With r2SCAN+D3(BJ), we obtain for a sheet of B7N4P3 (Cm) (1 layer) an energy of cleavage of 0.3 J m-2.

With r2SCAN+D3(BJ), we obtain for a 2D form of VMgI₄ (P2/m) (1 layer) an energy of cleavage of 0.2 J m-2.

Calculations on a 2D form of Ga₅InTe₃Se₃ (Cm) (2 layers) with HSE06+D3 yield an energy of cleavage of 0.2 J m-2.

With r2SCAN+D3(BJ), we obtain for a 2D form of Hf₃S₂SeTe₃ (Cm) (2 layers) an energy of cleavage of 0.3 J m-2.